Compound; Symmetry; Case; Functional; Remark; Result; experiment
triclinic O₈Ti₅; P1, No. 1; -; r²SCAN+U; -; "E above hull 30 meV/atom; ρ 4.30 g/cm^3"; -
trigonal ordered MoTe₀.₅Se₁.₅; P3m1, No. 156; -; r²SCAN+rVV10; -; formation energy per atom -0.6 eV/atom; -
tetragonal TbOCl (terbium oxychloride); P4/nmm, No. 129; free holes; HSE06; -; "(PF/τ)_max (300 K) 32 ×10¹⁰ W/(m K² s); (PF/τ)_max (600 K) 70 ×10¹⁰ W/(m K² s); (PF/τ)_max (900 K) 90 ×10¹⁰ W/(m K² s)"; -
Cs2CrCl4; I4/mmm; -; r²SCAN+rVV10; -; volume per atom 30 Å³ per atom; -
trigonal As₂Ba₃Bi₂Pd₄; P3̄m1, No. 164; -; r²SCAN+rVV10; -; average imaginary part of the interband relative permittivity (800–2500 nm) 17; -
tetragonal MgF₂ (magnesium fluoride); I4₁/amd, No. 141; magnesium vacancy diffusion, ion charge: 2, path: the easiest; HSE06 on a learned potential's paths; -; migration energy ΔEm 0.75 eV; -
tetragonal MgN₂Ta; P4/mmm, No. 123; -; r²SCAN; -; "NN Mg–N separation 2.13 Å; NN Ta–N separation 2.13 Å"; -
monoclinic La₂NpO₈Y; P2/m, No. 10; -; r²SCAN shifted to the HSE06 gap; -; "refractive index in the long-wavelength limit 2.38; ε∞ 5.64; n(589 nm) 2.64; double refraction at long wavelengths 0.168; birefringence Δn at 589 nm 0.181; optical absorption edge at 1 μm⁻¹ (direct transitions only) 2.28 eV"; -
monoclinic Mg₃S₂Se; Cc, No. 9; at a temperature of 300 K; r²SCAN; -; "phonon thermal conductivity along the a axis 14 W m⁻¹ K⁻¹; lattice thermal conductivity along [010] 12 W m⁻¹ K⁻¹; LTC along the c-axis 14 W m⁻¹ K⁻¹"; -
tetragonal Cl₂I₃Na₂Rb₃; I4/mmm, No. 139; -; r²SCAN+rVV10; -; "ab-plane effective electron mass 0.38 m0; electron effective mass along the c axis 0.37 m0"; -
orthorhombic O₈Ti₃V; C222, No. 21; -; r²SCAN+U; -; vanadium site moment 0.78 Bohr magnetons; -
ZnS(110) with an Os overlayer; -; -; r²SCAN; -; interfacial energy 2.34 J m⁻²; -
NbO2; P21/c; (001) surface, 5.1 Å film; HSE06; -; computed VBM–CBM gap 1.3 eV; bulk NbO2 (I41/a): band gap = 0.88 eV
bromoform (CHBr₃); P6₃, No. 173; -; HSE06+BSE; -; "EB of the lowest-lying direct exciton 2.236 eV; E_opt (first bright exciton) 3.505 eV; refractive index at 589 nm including excitonic effects 1.873"; -
orthorhombic Nd₂Te₃ (neodymium sesquitelluride); Pnma, No. 62; at a temperature of 300 K; r²SCAN+rVV10; -; "lattice thermal conductivity κL 2.0 W m⁻¹ K⁻¹; lattice thermal conductivity κ_pure of isotopically pure material 2.0 W m⁻¹ K⁻¹; lattice thermal conductivity including grain-boundary scattering (100 nm grains) 1.5 W m⁻¹ K⁻¹; phonon thermal diffusivity 1.6 mm²/s; isochoric heat capacity per unit volume 1.25 MJ/(m³ K); heat-capacity-weighted phonon–phonon linewidth in per cent of frequency 1.1"; -
tetragonal AgNi₁₂Sb₃; P4/mmm, No. 123; -; r²SCAN; -; "Ag-site Vzz 1.57 ×10²¹ V/m²; EFG asymmetry parameter η at the Ag site 0.00"; -
tetragonal BiGaPt₂Zr₂; I4̄2d, No. 122; (112) surface, terminated by GaBi over Pt, from the bulk band edges; r²SCAN; -; surface ionization potential (IP) 5.1 eV; -
monoclinic Ca₃La₂O₁₄Sb₃; C2/m, No. 12; -; r²SCAN; -; total magnetic moment per atom 0.0 μB/atom; -
tetragonal Li₂SnF₆ (lithium hexafluorostannate); P4₂/mnm, No. 136; (001) surface, slab thickness = 13.8 Å; PBEsol; -; surface EA 3.4 eV; -
rhombohedral Au₄CuGeZn₂; R3̄m, No. 166; -; r²SCAN; -; "elastic tensor component C11 166 GPa; elastic tensor component C12 122 GPa; elastic tensor component C13 95.6 GPa; elastic tensor component C33 103 GPa; elastic tensor component C44 11.6 GPa; elastic tensor component C14 -16.0 GPa"; -
alpha-trisodium hexahydroaluminate; -; -; r²SCAN; -; "E above hull 0.0 meV/atom; E_coh per atom 2.35 eV/atom; ρ 1.52 g/cm^3"; density = 1.455 g/cm³
As_Si at the TaSi₂(101̄0)/Si(001) interface; -; incorporated dose: 1.12x10^14 at/cm2; HSE06; "the contact is strongly strained; an idealized interface; the same calculation in r2SCAN failed its lab check"; "ΔE vs. main interface site (Si site, Si interior) 0.91 eV; relative energy (Si site in the 3rd Si atomic layer vs. main interface site) 0.41 eV; E(Si site, 1st atomic layer of TaSi₂) − E(main interface site) 0.00 eV; E_rel (Si site, TaSi₂ interior, main interface site = 0) 0.99 eV"; -
tetragonal AlPtTa; I4mm, No. 107; -; PBEsol; -; elastic Debye temperature θD 332.9 K; -
orthorhombic AsCsNaTl; Imm2, No. 44; -; r²SCAN+rVV10; -; "NN Tl–As separation 2.80 Å; NN Na–As separation 2.89 Å; NN Cs–As separation 3.58 Å"; -
monoclinic BiO₄Y; P2/c, No. 13; -; r²SCAN; -; lattice thermal conductivity along the most conductive direction at 300 K (BTE, r2SCAN) 4.36 W m⁻¹ K⁻¹; -
tetragonal Ga₂S₃ (gallium sesquisulfide); I4₁md, No. 109; -; r²SCAN+rVV10; -; "E above hull 31 meV/atom; E_coh per atom 3.84 eV/atom; ρ 3.28 g/cm^3"; "Ga2S3 (Cc): cohesive energy = 3.92 eV per atom (heats of formation); Ga2S3 (hexagonal): density = 3.7 g/cm³"
As2Se2S; C2/m; -; r²SCAN+rVV10; -; volume per atom 24 Å³ per atom; -
tetragonal Al₃F₁₄Na₅; P4/mnc, No. 128; (001) surface, terminated by half a plane of Na over F, from the bulk band edges; r²SCAN; -; surface ionization potential (IP) 6.5 eV; -
cubic BNi₆Sc₂; Fm3̄m, No. 225; [110] axis strained uniaxially by +2.4%; PBEsol; -; "density of states within about 0.2 eV of the Fermi energy 0.603 states/eV per atom; E(ε) − E(0) -0.595 meV/atom; tension-positive uniaxial stress 0.710 GPa"; -
C49 hafnium digermanide; -; -; PBEsol+SOC; -; "λ 0.35; partial λ of the lowest three phonon branches relative to λ_tot 20 %; critical temperature for superconductivity 0.00 K; anisotropic Tc 0.11 K; renormalized Sommerfeld coefficient γ0(1 + λep) 2.9 mJ/(K² mol of formula units); density of states at the Fermi level for both spins 0.30 per eV per atom"; superconducting temperature = 2.2 K
hexagonal RuSiZr; P6̄2m, No. 189; -; r²SCAN; -; "real relative permittivity (n² − k²) at 633 nm 12; imaginary part of the dielectric constant at a wavelength of 633 nm 27"; -
monoclinic Cs₇F₁₅Ni₄; P2₁/c, No. 14; -; r²SCAN+U; -; "average Cs Bader charge 0.91 e; average Ni Bader charge 1.46 e; average F Bader charge -0.82 e"; -